Calculated properties

rev-vdW-DF2 predicts that TbIBr2 (C2/m) has a volume of the conventional unit cell of 602.1 Å³ and a number of atoms in the cell of 16.
r²SCAN gives monoclinic TiPd8Zn2 (C2/m, No. 12) a volume of the conventional unit cell (Z = 2) of 321.6 Å³.
r²SCAN predicts that orthorhombic Pd2Pt5In (Pbam, No. 55) has a volume of the conventional unit cell of 249.9 Å³, a number of formula units Z of 2 and a volume per atom of 15.62 Å³.
GGA-PBE gives rhombohedral In2NAs (R3m, No. 160) a volume of the conventional unit cell (hexagonal axes) of 533.9 Å³ and a number of formula units Z of 6.
GGA-PBE gives hexagonal PbGe2C (P-6m2, No. 187) a volume of the conventional unit cell (8 atoms) of 173.8 Å³.
PET-OMat-S (machine-learned potential) gives tetragonal CoPt2Si6 (I4/mmm, No. 139) a volume of the conventional unit cell of 271.1 Å³ and a number of formula units Z of 2.
r²SCAN gives Ba2Eu(BO3)2 (C2/m) a volume of the conventional unit cell of 322.1 Å³ and a number of atoms in the cell of 22.
r²SCAN gives Ni5Cu7 (Cmmm) a volume of the conventional unit cell (Z = 2) of 263.8 Å³.
GGA-PBE gives orthorhombic MoCl3 (molybdenum trichloride) (Pmmn, No. 59) a volume of the conventional unit cell of 518.9 Å³ and a number of atoms in the cell of 16.
optPBE-vdW predicts that Sc3In2GaN6 (P3m1) has a volume of the conventional unit cell of 176.4 Å³, a number of formula units Z of 1 and a volume per atom of 14.70 Å³.
r²SCAN gives TiCuZn (P63/mmc) a volume of the conventional unit cell of 83.32 Å³, a number of atoms in the cell of 6 and a volume per atom of 13.89 Å³.
WC predicts that monoclinic Zr4CO3 (P2/m, No. 10) has a volume of the conventional unit cell of 97.34 Å³, a number of atoms in the cell of 8 and a volume per atom of 12.17 Å³.